Computed values

With mBEEF, we obtain for hexagonal AgInSn (#186) an average DOS within approximately ±0.2 eV of the Fermi level of 0.442 states/eV per atom.
With PBEsol+SOC, we obtain for rhombohedral YbFe2O4 (#166) (remark: 4f moments left out) an average DOS within approximately ±0.2 eV of the Fermi level of 0.714 states/eV per atom, a maximum spin magnetic moment on a single atom of 3.384 μB and a maximum magnitude of the site-projected orbital moment of 0.075 μB.
Calculations on tetragonal ScTiP2 (#123) with r2SCAN yield an average DOS within approximately ±0.2 eV of the Fermi level of 0.475 states/eV per atom, an average Fermi velocity of 5.055 10⁵ m/s, an orientationally averaged unscreened plasma frequency of 4.630 eV, an ω_p (basal plane) of 4.437 eV, an intraband plasma energy for polarisation parallel to the c axis of 4.994 eV and a ⟨ρλ⟩ (orientational average) of 12.90 10⁻¹⁶ Ω m².
With LDA, we obtain for the monoclinic Ti2TaW2Mo4(100) surface (#12) (6.4-Å-thick slab) an average DOS within approximately ±0.2 eV of the Fermi level of 1.042 states/eV per atom.
Calculations on the tetragonal Rh4PtGa5(110) surface (#123) (6.2-Å-thick slab) with r2SCAN+SOC yield an average DOS within approximately ±0.2 eV of the Fermi level of 0.494 states/eV per atom.
With vdW-DF3-opt1, we obtain for rocksalt CdSe (under an applied pressure of 2 GPa) an average DOS within approximately ±0.2 eV of the Fermi level of 0.323 states/eV per atom and an average Fermi velocity of 4.321 10⁵ m/s.
Calculations on tetragonal LaRu2SiP (#107) with revTPSS yield an average DOS within approximately ±0.2 eV of the Fermi level of 0.430 states/eV per atom.
Calculations on orthorhombic BaCu2Si (#59) (in the BaNi2Si lattice) with PBEsol yield an average DOS within approximately ±0.2 eV of the Fermi level of 0.456 states/eV per atom.